DFT results

r²SCAN+U predicts that tetragonal CrRhGeO6 (space group P4_2nm, #102) has a nearest-neighbour bond length d(Ge–O) of 1.88 Å, a nearest-neighbour bond length d(Cr–O) of 1.91 Å and a nearest-neighbour bond length d(Rh–O) of 1.94 Å.
HSE06+SOC gives n-type conduction in hexagonal CaMgGe (space group P-62m, #189) a (S²σ/τ)_max at T = 300 K subject to abs(S) ≥ 100 μV/K of 1.8 ×10¹⁰ W/(m K² s).